Calculated properties

r2SCAN meta-GGA run on Na4PbPd3O8 [C2/m] finished: closest Pd–O contact distance = 2.03 Å, closest Pb–O contact distance = 2.15 Å, closest Na–O contact distance = 2.27 Å
r2SCAN+rVV10 run on cesium zinc titanium selenide (Cs2ZnTiSe4) [No. 70] finished: elastic shear modulus = 6 GPa, elastic modulus (E) = 16 GPa
HSE06 hybrid DFT run on chalcopyrite BeSnAs2 [No. 122] finished: net spin moment = 0.00 μB per atom
r2SCAN meta-GGA run on intermetallic NbFe4Al [No. 216] finished: Drude plasma energy ħΩ_p = 3.10 eV, root mean square (RMS) electron velocity on the Fermi surface = 3.14 ×10⁵ m/s, ρ0λ product = 17.3 ×10⁻¹⁶ Ω m², spin polarization of the current = 8 %
r2SCAN meta-GGA run on GdYIr3Ga [R3m] finished: formation energy = -0.88 eV/atom
r2SCAN+rVV10 run on CH4LiO3P [No. 14] finished: effective mass of electrons in the layer plane = 0.61 m_0, m*_DOS (electrons) = 0.62 m_0, Nc at 300 K = 1.2e+19 per cm³, energy separation to the next conduction band = 1.12 eV, mh = 5.0 m_0, in-plane mh* = 3.4 m_0
r2SCAN meta-GGA run on Y3SiN [No. 63] finished: bulk modulus K = 96 GPa
r2SCAN+rVV10 with HSE06 band edges run on Fm-3m KBr(100) on Immm K2PtS2(001) finished: valence band lineup (KBr measured from K2PtS2) = -2.40 eV, conduction band lineup (KBr measured from K2PtS2) = 0.712 eV
r2SCAN+U run on nickel palladium fluoride (Ni2PdF6) [No. 136] finished: bulk modulus K = 115 GPa
r2SCAN meta-GGA run on intermetallic Ba2Ca3Au4 [No. 14] finished: mean atoms-in-molecules (AIM) basin volume for Ba = 29.4 Å³, mean atoms-in-molecules (AIM) basin volume for Ca = 15.6 Å³, mean atoms-in-molecules (AIM) basin volume for Au = 40.1 Å³
HSE06 hybrid DFT run on magnesium cadmium oxide (Mg2CdO3) [No. 9], neutral H at an interstitial site, supercell of 36 atoms finished: calculated largest spacing between adjacent energy levels near the Fermi level = 2.891 eV, calculated energy gap between occupied and unoccupied states = 0.000 eV
HSE06 hybrid DFT run on boron monosulfide (BS) [No. 164] finished: calculated monolayer band gap = 3.98 eV